Simulation summary

Sc5Co4Pb in P4/mmm was studied in PBEsol, where its total magnetic moment equals 0.39 μB per formula unit.